DFT results

## Pb4SnSTe4 (Cm), Bi substituting for Te (site 4 of 4), 1 in 12
r²SCAN+rVV10+SOC results
ΔE_sub: 1.3 eV

## cubic perovskite BaNbO3 (Pm-3m), Ta substituting for Nb, 1 in 8
r2SCAN meta-GGA results
ΔE_sub: -0.3 eV